Calculated properties

Ca2 In1 Rh2 in P4/mbm, no. 127 by r²SCAN => E above hull 20 meV per atom, cohesive energy 4.04 eV/atom, DOS at the Fermi level 0.32 per eV per atom, Sommerfeld constant without mass enhancement 3.75 mJ/(mol K²), mass density 6.19 g/cm^3
ordered ZrGe0.25Si0.75 in Pm, no. 6 by r²SCAN => E above hull 5 meV per atom, cohesive energy 6.03 eV/atom, DOS at the Fermi level 0.21 per eV per atom, Sommerfeld constant without mass enhancement 0.98 mJ/(mol K²), mass density 6.04 g/cm^3
Nb1 Zn12 in I4/mmm, no. 139 by r²SCAN => E above hull 43 meV per atom, cohesive energy 1.88 eV/atom, DOS at the Fermi level 0.23 per eV per atom, Sommerfeld constant without mass enhancement 7.0 mJ/(mol K²), mass density 7.89 g/cm^3
Ni2 Pd1 Rh2 in Immm, no. 71 by PBEsol+DMFT => electronic specific heat coefficient 35.315 mJ/(mol K²)